DFT results

compound & space group & case & functional & remark & result \\
\hline
glassy 60.8ZrO₂-26.6Ta₂O₅-12.7HfO₂ (mol%) & - & - & r2SCAN+rVV10 & a learned potential made the glass & mass density (ρ) 7.15 g/cm3 \\
Mg₃NbCo₈ & P3m1, #156 & - & DFT-r2SCAN & - & calculated density 6.77 g/cm3 \\
Na2BiNbO6 & P21/c & - & DFT-r2SCAN & - & calculated density 6.02 g/cm3; cohesive energy 4.77 eV atom⁻¹ \\
Sm2Zr3O9 & P-1 & - & DFT-r2SCAN & - & calculated density 6.63 g/cm3; energy above the convex hull of competing phases 18 meV atom⁻¹ \\
BaSrAuAl & R3m & - & r2SCAN+rVV10 & - & calculated density 4.98 g/cm3 \\
Y₃CrC₃ & Cmcm, #63 & - & DFT-PBEsol & - & calculated density 5.36 g/cm3; energy above the convex hull of competing phases 4 meV atom⁻¹; electronic DOS g(EF) 0.42 per eV per atom \\
TaVO₅ & P4/n, #85 & - & DFT-r2SCAN & - & calculated density 5.70 g/cm3; energy above the convex hull of competing phases 26 meV atom⁻¹; cohesive energy 6.64 eV atom⁻¹ \\
ZnNi₂ZrO₅ & P3, #143 & - & r2SCAN+U & - & calculated density 6.09 g/cm3; energy above the convex hull of competing phases 92 meV atom⁻¹ \\
glassy Ge₄₉Se₂₉Te₁₇S₅ & - & - & r2SCAN+rVV10 & a learned potential made the glass & mass density (ρ) 4.991 g/cm3; Young modulus 30.526 GPa; mean coordination number 2.997; mean bond length 2.562 angstrom; formation energy -0.064 eV atom⁻¹ \\
Zn₄Ge₄SbAs₇ & F4̄3m, #216 & - & DFT-r2SCAN & - & calculated density 5.27 g/cm3; energy above the convex hull of competing phases 131 meV atom⁻¹; cohesive energy 2.83 eV atom⁻¹; electronic DOS g(EF) 0.34 per eV per atom \\
glassy Sb₁₆As₁₄Se₇₀ & - & - & r2SCAN+rVV10 & - & mass density (ρ) 4.765 g/cm3; mean bond length 2.509 angstrom; formation energy -0.058 eV atom⁻¹ \\
Hg₂BeTe₃ & Cmc2₁, #36 & - & DFT-r2SCAN & - & calculated density 7.22 g/cm3; energy above the convex hull of competing phases 18 meV atom⁻¹; cohesive energy 2.19 eV atom⁻¹ \\
YCo₂Ga₂ & I4/mmm, #139 & - & DFT-r2SCAN & - & calculated density 7.05 g/cm3 \\
NiFe₂SiO₆ & P1̄, #2 & - & r2SCAN+U & - & calculated density 4.65 g/cm3 \\
Hf₃Bi & Pm3̄n, #223 & - & r2SCAN+rVV10 & - & calculated density 14.03 g/cm3; energy above the convex hull of competing phases 95 meV atom⁻¹; cohesive energy 5.77 eV atom⁻¹; electronic DOS g(EF) 1.22 per eV per atom \\
KMn₅Ge₃ & I4/mmm, #139 & - & DFT-r2SCAN & - & calculated density 5.37 g/cm3; energy above the convex hull of competing phases 87 meV atom⁻¹; cohesive energy 3.29 eV atom⁻¹; electronic DOS g(EF) 0.43 per eV per atom \\
InNb₄O₅F & P4/mmm, #123 & - & DFT-r2SCAN & - & calculated density 6.59 g/cm3; energy above the convex hull of competing phases 74 meV atom⁻¹; cohesive energy 6.21 eV atom⁻¹; electronic DOS g(EF) 0.18 per eV per atom \\
Cd₄ZnS₅ & R3m, #160 & - & DFT-r2SCAN & - & calculated density 4.64 g/cm3; energy above the convex hull of competing phases 24 meV atom⁻¹; cohesive energy 2.86 eV atom⁻¹ \\
FeCd₂Al₃Ga₃ & P6̄2m, #189 & - & DFT-PBEsol & - & calculated density 6.206 g/cm3; average nearest-neighbour interatomic distance 2.561 angstrom; a 7.303 angstrom; c-axis lattice parameter 3.307 angstrom; average nearest-neighbor distance at the 9-coordinate Cd site 2.866 angstrom \\
Fe2Al3Si3 & P21/c & - & DFT-r2SCAN & - & calculated density 4.43 g/cm3; energy above the convex hull of competing phases 15 meV atom⁻¹; cohesive energy 4.48 eV atom⁻¹; electronic DOS g(EF) 0.24 per eV per atom \\
UAs2 & P4/nmm & - & DFT-r2SCAN & - & calculated density 9.80 g/cm3 \\
glassy 88HfO₂-12TeO₂ (mol%) & - & - & r2SCAN+rVV10 & a learned potential made the glass & mass density (ρ) 8.74 g/cm3 \\
glassy 61.1HfO₂-19.8Al₂O₃-19.2ZrO₂ (mol%) & - & - & r2SCAN+rVV10 & a learned potential made the glass & mass density (ρ) 7.146 g/cm3; Young modulus 155.258 GPa; cation coordination number (mean) 5.840; mean bond length 2.037 angstrom; formation energy -3.559 eV atom⁻¹ \\
SrPb₂Te₃ & P3̄m1, #164 & - & DFT-r2SCAN & - & calculated density 6.795 g/cm3; average nearest-neighbour interatomic distance 3.294 angstrom; a 4.668 angstrom; c-axis lattice parameter 11.46 angstrom; average nearest-neighbor distance at the 6-coordinate Te site 3.303 angstrom \\
amorphous Si73Al22Ca5 oxide & - & - & r2SCAN+rVV10 & a learned potential made the glass & mass density (ρ) 2.42 g/cm3 \\
glassy 66SnO₂-27SiO₂-7ZnO (mol%) & - & - & r2SCAN+rVV10 & a learned potential made the glass & mass density (ρ) 5.27 g/cm3 \\
amorphous In58Sn30Ga12 oxide & - & - & r2SCAN+rVV10 & a learned potential made the glass & mass density (ρ) 6.602 g/cm3; Young modulus 109.481 GPa; cation coordination number (mean) 5.556; mean bond length 2.098 angstrom; formation energy -1.795 eV atom⁻¹ \\
BaScTe₂F & P4/mmm, #123 & - & DFT-r2SCAN & - & calculated density 5.335 g/cm3; average nearest-neighbour interatomic distance 2.721 angstrom; a 5.815 angstrom; c-axis lattice parameter 4.202 angstrom; average nearest-neighbor distance at the 2-coordinate Te site 2.907 angstrom \\
Ti₃Ru₃AsP₂ & P6̄, #174 & - & r2SCAN+rVV10 & - & calculated density 7.72 g/cm3; energy above the convex hull of competing phases 2 meV atom⁻¹; cohesive energy 6.02 eV atom⁻¹; electronic DOS g(EF) 0.69 per eV per atom \\
GaSb₅ & Cm, #8 & spin polarization neglected & r2SCAN+rVV10 & - & calculated density 6.29 g/cm3; electronic DOS g(EF) 0.051 per eV per atom \\
RhAgHgSn & F4̄3m, #216 & - & r2SCAN+rVV10 & - & calculated density 12.27 g/cm3; energy above the convex hull of competing phases 254 meV atom⁻¹; cohesive energy 3.30 eV atom⁻¹; electronic DOS g(EF) 0.42 per eV per atom \\
Sn₂OIF & Ama2, #40 & - & DFT-r2SCAN & - & calculated density 5.72 g/cm3; energy above the convex hull of competing phases 54 meV atom⁻¹; cohesive energy 3.69 eV atom⁻¹ \\